[r²SCAN] Na2CaGeCl6 [R3], -2.25% biaxial strain parallel to (0001): lattice parameter along the a axis = 6.771 angstrom, cell length c = 19.03 angstrom, density ρ = 2.449 g/cm^3, average nearest-neighbor distance = 2.684 angstrom, min. Cl–1NN distance = 2.650 angstrom, d_max from Cl to its first coordination shell = 2.838 angstrom
[r²SCAN] Ge7Si9 [P1]: avg. Bader vol. (Ge) = 22.9 Å3, avg. Bader vol. (Si) = 19.9 Å3
[r²SCAN] perovskite strontium metagermanate: density ρ = 6.29 g/cm^3, decomposition energy (negative if stable) = 84 meV per atom, cohesive energy (E_coh) = 5.28 eV per atom [measured: SrGeO3 (triclinic, P-1): density 4.47 g/cm³ (direct density measurement)]
[SevenNet-0 (machine-learned potential)] Cd3ZnSe4 [I-42m]: lowest optical phonon frequency at Γ (imaginary shown as negative) = 42.10 cm^-1
[r²SCAN+rVV10] RbNa3Ag2Bi2 [Pm]: average electron effective mass = 0.19 m0
[MACE-MPA-0 (machine-learned potential)] ScMn3Ag12 [P4/mmm] (remark: not the ground state): lowest optical phonon frequency at Γ (imaginary shown as negative) = 40.85 cm^-1
[r²SCAN] LiPN2 [I-42d] (remark: signs depend on the cell's orientation): linear electrooptic coefficient r41 (electronic only) = -0.77 pm/V, linear electrooptic coefficient r63 (electronic only) = -0.80 pm/V
[r²SCAN+rVV10] CeAuBr6 [C2/m]: energy offset ΔE to the next same-spin valence band = 0.73 eV
[HSE] LiTlS [P4/nmm]: calculated band gap = 1.60 eV
[r²SCAN] LaScCu2Ga2 [P-3m1]: unscreened Drude ħω_p = 3.61 eV, minimum principal-axis bare plasma energy ħω_p,min = 3.27 eV, energy of the lowest-lying plasmon = 13.21 eV, Q_LSP (−ε′/ε″) at 633 nm = 0.02, solar absorptance α_s (opaque) = 46 %, daylight transmission at 10 nm thickness = 34 %
[HSE] Mn2Se3S [P-3m1]: calculated bandgap E_g for a single spin orientation = 1.58 eV
[r²SCAN] BaAu3Si [I4mm]: ρ_0 × λ (∥ c) = 17.27 10⁻¹⁶ Ω m²
[r²SCAN] MgPdPt2B [P4/mmm]: ε_1 at 633 nm = 2.2, dielectric loss factor ε″ at 633 nm wavelength = 27
[PET-MAD-S 1.6 (machine-learned potential)] Ag2Pt5 [I4/mmm], constrained to the Ag2Ru5 lattice (remark: without LO-TO splitting): highest-frequency Γ mode without LO–TO splitting = 221 cm^-1
[r²SCAN+rVV10] Sr4AuSb2 [R-3m]: unscreened Drude ħω_p = 2.32 eV, minimum principal-axis bare plasma energy ħω_p,min = 2.24 eV, energy of the lowest-lying plasmon = 8.76 eV, solar absorptance α_s (opaque) = 66 %, daylight transmission at 10 nm thickness = 49 %, width of the energy range where the principal components of Re ε differ in sign = 0.00 eV
[r²SCAN] MnFe6Al3 [P21/m]: worst-axis ρ_0λ = 21.0 ×10⁻¹⁶ Ω m², transport spin polarization = 83 %
[r²SCAN] BaCoSi2 [R-3m]: worst-axis ρ_0λ = 49.8 ×10⁻¹⁶ Ω m²
[r²SCAN+rVV10 shifted to the HSE06 gap] C17H19ClO [P-1]: direct absorption edge (α = 1 μm⁻¹) = 5.17 eV, calculated energy difference ΔE (absorption onset minus band gap) = 0.05 eV, direct absorption edge (α = 10 μm⁻¹) = 5.20 eV, direct-transition absorption coefficient α(589 nm) = 0.00 per μm, limiting efficiency of a 0.5-micrometre-thick solar cell based on the direct absorption spectrum = 0.0 %
[r²SCAN] LaTa2Ge2 [I4/mmm]: calculated band gap = 0.00 eV
[r²SCAN+U] Sr2NbMoO6 [C2/m]: formation energy = -3.03 eV per atom
[r²SCAN] La2Pd8B [Amm2]: spectral reflectance R(λ) at 450 nm = 52 %, spectral reflectance R(λ) at 550 nm = 57 %, spectral reflectance R(λ) at 633 nm = 57 %, spectral reflectance R(λ) at 650 nm = 58 %
[r²SCAN+rVV10] KInSiSe2S [C2/m]: EFG V_zz (K) = 1.15 ×10²¹ V/m², quadrupole asymmetry parameter for potassium = 0.04, absolute value of the nuclear quadrupole coupling constant of potassium = 1.67 MHz, highest-frequency K NQR line = 0.835 MHz, EFG V_zz (In) = -7.25 ×10²¹ V/m², quadrupole asymmetry parameter for indium = 0.11
[r²SCAN] NaReF8 [P4/nmm]: splitting of the top two valence bands = 0.06 eV
[HSE] Tl3Ni2PaO6 [C2/m]: max abs(m) in Ni atomic spheres = 1.71 Bohr magnetons